Calculated properties

A nitrogen antisite on the oxygen site in Ba$_3$P$_6$O$_6$N$_8$ (space group #147) was studied in HSE, where its ε(+1/0) − E$_v$ equals 0.06 eV, its E$_c$ − ε(+1/0) equals 5.97 eV, its ε(0/−1) − E$_v$ equals 1.33 eV and its E$_c$ − ε(0/−1) equals 4.69 eV.

Within r²SCAN+rVV10, lithium gallium telluride (space group #156) is found to have a density ρ of 5.509 g/cm³, an average nearest-neighbour interatomic distance of 2.758 Å, an a of 4.193 Å, a cell parameter along the c axis of 13.14 Å and a mean bond length between the Li site and its 4 nearest neighbours of 2.696 Å.

Within r²SCAN, AlIrNiMg (space group #216) is found to have a calculated bandgap energy of 0.00 eV.

Within r²SCAN+DMFT at 600 K with a fixed double counting, VCoAs (space group Pnma) is found to have a relative change in ρ at one-tenth of the assumed scattering rate of 38 % and a κ$_{el}$ (DMFT, PM phase, T = 600 K) of 7.5 W/(m·K).

The (001) facet of double perovskite NbAlCa$_2$O$_6$ was studied in r²SCAN+rVV10 (remark: from the mean of two faces 1.8 eV apart; about 2.0 eV more on a face of like energy), where its surface EA (semi-local DFT) equals 1.75 eV and its surface ionisation potential from a semi-local functional equals 5.79 eV.

Cd$_2$MgS$_3$ (space group #36) was studied in r²SCAN, where its Bader volume averaged over Mg sites equals 6.4 Å³, its Bader volume averaged over Cd sites equals 20.5 Å³ and its Bader volume averaged over S sites equals 33.1 Å³.

AlIr$_5$Nb$_2$ (space group #47) was studied in r²SCAN, where its volume equals 15.0 Å³/atom.

Pt$_5$YSb (space group #123) was studied in r²SCAN, where its electron–phonon mass-enhancement parameter λ equals 0.12, its percentage of the electron-phonon coupling constant λ from the three lowest branches equals 41 %, its superconducting transition temperature equals 0.00 K, its T$_c$^aniso equals 0.00 K, its phonon-enhanced Sommerfeld coefficient equals 2.4 mJ/(K² mol of formula units) and its D(E$_F$) including both spins equals 0.13 per eV per atom.

UNa$_2$TeO$_7$ (space group #40) was studied in r²SCAN, where its calculated bandgap energy equals 2.21 eV.

Within r²SCAN, AlSc$_3$O$_6$ (space group #148) is found to have a ΔE(VB1–VB2) of 0.00 eV.

NaGaHfBr6 (space group P-31c) was studied in r²SCAN+rVV10, where its m$_h$* (ab plane) equals 0.61 m₀ and its hole effective mass along the c axis equals 0.64 m₀.

Within r²SCAN+rVV10, BiCu$_2$Cs$_4$As (space group #38) is found to have an electron m* (∥ c) of 0.41 m₀, an effective electron mass in the a direction of 0.49 m₀ and an effective mass of electrons along the crystallographic b axis of 0.57 m₀.

In(101) on TaN-ended Ta2N(11−21) (ε-Fe2N structure) was studied in r²SCAN+rVV10, where its reversible work per unit area to separate the interface into two free surfaces equals 2.32 J m-2, its work of adhesion W$_{ad}$ (at most 2γ_metal) equals 1.03 J m-2, its wetting angle θ equals 0 ° and its interlayer distance at the interface equals 2.29 Å.

Within LDA, TiHfSe$_2$Te$_2$ (space group #6) is found to have an electronic density of states near the Fermi level (within about 0.2 eV) of 0.334 states/eV per atom.

Within r²SCAN, the (001) facet of In$_2$ZnZr$_3$ (space group #123) (Zr termination above Zn) is found to have a WF of 4.01 eV.

An iridium dopant on a hafnium site in amorphous HfSiO$_4$ was studied in HSE (remark: this method missed its lab check; a learned potential made the glass), where its σ[ε$_{vert}$(-3→-2) − E$_{VBM}$] over sites equals 0.29 eV.

Within r²SCAN+rVV10 with HSE06 band edges, YAg (110) on SrV$_2$O$_6$ (101) (remark: this method failed a lab check: a barrier's change between two metals on one substrate) is found to have an n-type Schottky barrier height of 0.44 eV and a p-type Schottky barrier height of 3.76 eV.

Ga$_2$PtRhCa (space group #129) was studied in r²SCAN, where its hyperbolic window width equals 0.00 eV and its mean imaginary dielectric constant ε₂ due to interband transitions at wavelengths of 800 to 2500 nm equals 35.

Ni$_2$Fe$_5$Mn (space group #139) was studied in LAK, where its net spin moment equals 2.33 μB per atom.

an orthorhombic BiVO$_4$ (010)/BaMg$_2$Sb$_2$ (0001) junction was studied in r²SCAN+rVV10, where its work per unit area to separate the interface into two free surfaces equals 0.77 J m-2, its shortest interfacial contact distance equals 2.00 Å and its dipole potential step across the interface equals 0.90 eV.

WMnYKO$_6$ (space group #4) was studied in a test of r²SCAN's magnetic order (no splitting calculated) (remark: not an altermagnet), where its HSE06 mean altermagnetic band splitting equals 0.000 eV.

Within r²SCAN, amorphous nickel-hafnium-molybdenum (84 at.% Ni, 11 at.% Hf and 5 at.% Mo) (remark: a learned potential made the glass) is found to have a density ρ of 10.289 g/cm³ and a per-atom formation energy of -0.086 eV per atom.

SnNbHfS$_6$ (space group #146) was studied in r²SCAN+rVV10, where its heat of formation equals -1.18 eV per atom.

Within HSE, a chemically disordered alloy of In$_{0.108}$Al$_{0.892}$P (space group #216) is found to have a calculated band gap including spin-orbit coupling of 2.26 eV and a calculated E$_g$ bowing factor of 0.10 eV.

Within r²SCAN+U, HgCu$_2$K$_3$F$_9$ (space group #5) is found to have a volume of 14.7 Å³/atom.

Within HSE, Si on S's site in zinc-blende ZnS (space group F-43m) is found to have a ZPL for capture of a valence-band hole (initial charge state -1) of 1.82 eV, a lattice relaxation energy for hole capture by the -1 charge state of 0.47 eV, an average vibrational quantum for hole capture by a center of charge -1 of 24 meV, a HR factor S, lower limit (h⁺ capture, charge state -1) of 19.3, a classical NMP hole-capture barrier (initial charge state -1) of 0.98 eV and a PL band maximum ħω_max for radiative capture of a VBM hole in charge state -1 of 1.35 eV.

barium titanium borate (space group #176) was studied in r²SCAN+rVV10, where its bulk modulus B$_0$ equals 112 GPa.

Within r²SCAN with HSE06 band edges, Co on Zn's site in Zn3(AsO4)2 (space group P21/c) (site 2a at 0 0 0) (remark: further charges may be stable) is found to have a PL band width W(300 K) for electron capture by the +1 state of 0.61 eV.

NaCl-type potassium iodide was studied in revPBE, where its elastic tensor component C$_{33}$ equals 17.2 GPa, its elastic tensor component C$_{44}$ equals 3.8 GPa and its elastic tensor component C$_{66}$ equals 3.8 GPa. In experiments on KI (Fm-3m), the C44 is 3.7 GPa (cubic, single crystal, 298 K).

ZnVP2O7 (space group P21/c) was studied in r²SCAN+U, where its bulk modulus B$_0$ equals 130 GPa.

Within r²SCAN+rVV10, GaAgTeS (space group #24) is found to have a CBM effective mass of 0.15 m₀.

InCo$_2$La$_2$ (space group #55) was studied in r²SCAN, where its In 5s PDOS per atom integrated over occupied states equals 1.2, its centroid of the occupied In 5s PDOS (E$_F$ = 0) equals -5.44 eV, its In 5p PDOS per atom integrated over occupied states equals 2.2 and its centroid of the occupied In 5p PDOS (E$_F$ = 0) equals -1.59 eV.